Simulation summary

Formula  Symmetry  experimental value  Method  Remark  Bulk modulus [GPa]
Rh3Ag2Sb  P-3m1  -  DFT-PBEsol  -  189
C₁₄H₂₀N₂O  P1̄  -  r2SCAN+rVV10  -  13
Fe7 O12 Zn2  I4₁/amd  -  r2SCAN+U  -  183
As2 Be1 Co2 Fe2  I4/m  -  DFT (r2SCAN)  -  119
Al1 As2 Br1 Rb2 Zn1  P3m1  -  DFT (r2SCAN)  -  33
As4 Be1 Cd1 Sn2  I4̄2m  -  r2SCAN+rVV10  -  65
Mo2NiP3  C2/m  -  DFT (r2SCAN)  -  199
calcite CaCO3  R-3c  bulk modulus 71 GPa (calcite)  BLYP  -  71
Ge2 Li1 N3  Cmc2₁  -  DFT (r2SCAN)  -  136
As3 Co1 Mn3 Rh2  Amm2  -  DFT (r2SCAN)  -  124
B3 Li3 O9 Pr2  P2₁/c  -  DFT (r2SCAN)  -  108
Co1 Fe6 Si1  P4/mmm  -  DFT (r2SCAN)  -  182
Ga3 Ge1 La3  Imm2  -  DFT (r2SCAN)  -  59
As2 Ge3 P3 Sb1 Zn3  Cm  -  MACE-MPA-0 (machine-learned potential)  -  55
Bi2 Fe1 Pt1 Zr2  I4̄2d  -  DFT (r2SCAN)  -  131
Fe4GaGeTe3  P-3m1  -  DFT (r2SCAN)  -  27
As1 Fr1 K2  P6₃cm  -  DFT (r2SCAN)  -  12
P1 Sb1 Sn1 Zn1  I2₁2₁2₁  -  r2SCAN+rVV10  -  60
Bi6 Mn1 Te10  R3̄m  -  r2SCAN+rVV10  -  31
Cd2 Se1 Te2 Zn1  I4̄m2  -  PET-MAD-S 1.6 (machine-learned potential)  -  44
La6ZnCuAl6Si4  P-62m  -  PET-MAD-S 1.6 (machine-learned potential)  -  65
Al2 Bi1 O8 Sb1  Cmmm  -  DFT (r2SCAN)  -  211
Ta3NbAs2P2  Cm  -  DFT-PBEsol  -  200
Ta2WPt  Ama2  -  PET-OMAD-S (machine-learned potential)  -  247
Ba3Ti2O6  I4/mmm  -  DFT (r2SCAN)  -  107
VCrAs4  Cm  -  DFT (r2SCAN)  -  95
Cu1 Lu1 Si1  P6₃mc  -  PET-MAD-S 1.6 (machine-learned potential)  doubtful  93
Pd4PtSn10  R-3m  -  DFT (r2SCAN)  -  94
Ge2 Hf2 Si1 Ti3 Zr1  Amm2  -  MACE-MPA-0 (machine-learned potential)  -  150
hcp Tc  P6₃/mmc  bulk modulus 281 GPa (hcp, polycrystal, 298 K)  r2SCAN+D3  -  328
As1 Ga2 Sr5  I4/mcm  -  DFT (r2SCAN)  -  30
Ru3 Ti4 W1  I4/mmm  -  SevenNet-l3i5 (machine-learned potential)  -  220